With r²SCAN, we obtain for In2TeO6 in P321 (at 300 K) a lattice contribution to the thermal conductivity of 8.3 W/mK, a lattice thermal conductivity without isotope scattering of 8.4 W/mK, a lattice thermal conductivity including grain-boundary scattering (100 nm grains) of 4.3 W/mK, a lattice thermal diffusivity of 3.3 mm²/s, a volumetric heat capacity at constant volume of 2.50 MJ/(m³ K) and a mode-heat-capacity-weighted average anharmonic linewidth as a percentage of frequency of 1.2.
Calculations on AgNd₃SiSe₇ in P6₃ (T/K = 600) with r2SCAN+rVV10 yield a κL along a of 0.77 W/mK, a lattice thermal conductivity along the b axis of 0.77 W/mK and a lattice thermal conductivity along the c axis of 1.2 W/mK.